Compound	Space group	Case	Functional	Result
orthorhombic SbSe$_{2}$	Cmc2$_{1}$, no. 36	-	AMSET without the carriers' screening of phonons (r2SCAN's bands fitted to HSE06's, with spin-orbit coupling)	p-type carrier mobility at 600 K computed with AMSET 19 cm²/(V s); AMSET power factor S²σ at optimal hole doping at 600 K 11.7 μW/(cm K²); p-type Seebeck coefficient S (10¹⁹ cm⁻³, 600 K, AMSET) 395 μV K⁻¹; p-type zT_max at 600 K for an assumed κ$_{lat}$ 0.54; AMSET hole mobility along the second-best axis at 600 K 20 cm²/(V s); hole POP scattering rate at 600 K (undoped crystal) 161.2 per ps
InO	I4/mmm	-	AMSET without the carriers' screening of phonons (r2SCAN's bands fitted to HSE06's, with spin-orbit coupling)	p-type carrier mobility at 600 K computed with AMSET 21 cm²/(V s); AMSET power factor S²σ at optimal hole doping at 600 K 8.8 μW/(cm K²); p-type Seebeck coefficient S (10¹⁹ cm⁻³, 600 K, AMSET) 383 μV K⁻¹; p-type zT_max at 600 K for an assumed κ$_{lat}$ 0.41; AMSET hole mobility along the second-best axis at 600 K 2 cm²/(V s); hole POP scattering rate at 600 K (undoped crystal) 183.7 per ps
orthorhombic CsCuO	Cmcm, no. 63	temperature: 600, bands: hse06, carriers: holes, doping: 19	AMSET without the carriers' screening of phonons (r2SCAN's bands fitted to HSE06's, with spin-orbit coupling)	p-type carrier mobility at 600 K computed with AMSET 2 cm²/(V s); AMSET hole mobility along the second-best axis at 600 K 0.0 cm²/(V s); fraction of hole scattering due to polar phonons in the pure crystal at 600 K 97 %; hole POP scattering rate at 600 K (undoped crystal) 1026.2 per ps; AMSET carrier mobility at a p-type doping level of 10¹⁹ cm⁻³ and T = 600 K 2 cm²/(V s); AMSET electrical conductivity at 600 K for a hole concentration of 10¹⁹ cm⁻³ 3 S/cm